Computed values

Calculations on Y$_{7}$Au$_{2}$Te$_{2}$ (Imm2, #44) with DFT (r2SCAN) yield a magnetisation of 0.062 T and a spin polarisation at Fermi level of 18 %. Calculations on RbIn$_{2}$TiBr$_{6}$ (P-1, #2) with r²SCAN+U+rVV10 yield a magnetisation of 0.034 T. With r²SCAN+U+rVV10, we obtain for Rb$_{2}$MnBr$_{5}$ (I4mm, #107) a magnetisation of 0.17 T. Calculations on VNiIrGa (I-4m2, #119) with DFT (r2SCAN) yield a magnetisation of 0.22 T and a spin polarisation at Fermi level of 63 %. Calculations on Gd$_{2}$Re$_{3}$B$_{6}$ (C2/c, #15) with DFT (r2SCAN) yield a magnetisation of 1.22 T and a spin polarisation at Fermi level of 1 %. Calculations on C$_{2}$H$_{8}$CoMoN$_{2}$O$_{4}$ (P2$_{1}$/c, #14) with r²SCAN+rVV10 yield a magnetisation of 0.21 T. Calculations on Zr$_{6}$Fe$_{7}$Al$_{16}$ (Fm-3m, #225) with DFT (r2SCAN) yield a magnetisation of 0.083 T and a spin polarisation at Fermi level of 9 %. Calculations on Sr$_{2}$CeNpS$_{6}$ (P2$_{1}$/c, #14) with r²SCAN+rVV10 yield a magnetisation of 0.13 T. With r²SCAN+rVV10, we obtain for ZnPaCl6 (C2/m) a magnetisation of 0.056 T. With r²SCAN+U, we obtain for K3Pu(BO3)2 (C2/m) a magnetisation of 0.32 T. Calculations on Y$_{3}$Mg$_{2}$C (Cmmm, #65) with DFT (r2SCAN) yield a magnetisation of 0.12 T and a spin polarisation at Fermi level of -26 %. With DFT (r2SCAN), we obtain for Mn$_{2}$PdPt$_{3}$ (Pmc2$_{1}$, #26) a magnetisation of 0.002 T and a spin polarisation at Fermi level of -8 %. With DFT (r2SCAN), we obtain for Sr$_{2}$Ni$_{15}$Cu$_{2}$ (R-3m, #166) a magnetisation of 0.40 T and a spin polarisation at Fermi level of -70 %. Calculations on GdMo$_{2}$SbO$_{9}$ (C2/c, #15) with DFT (r2SCAN) yield a magnetisation of 0.39 T. With r²SCAN+rVV10, we obtain for CsCeFeSe$_{3}$ (Cmcm, #63) a magnetisation of 0.19 T and a spin polarisation at Fermi level of -100 %. With r²SCAN+U+rVV10, we obtain for Rb2CuBr3Cl (Immm) a magnetisation of 0.054 T and a spin polarisation at Fermi level of -57 %.